Calculated properties

compound  symmetry  functional  onset of direct absorption at 1 per μm [eV]  calculated onset above band gap [eV]  onset of direct absorption at 10 per μm [eV]  direct absorption at 589 nm [per μm]  efficiency of an ideal solar cell 0.5 μm thick by direct absorption [%]
ZnGaCrO4 (zinc gallium chromium oxide)  Imma  r²SCAN+U shifted to the HSE06 gap  4.99  0.61  5.49  0.00  0.0